Calculated properties

With DFT-LDA, we obtain for RhPt2Pd [No. 123] a cell volume of 57.10 Å³ and a number of atoms in the cell of 4.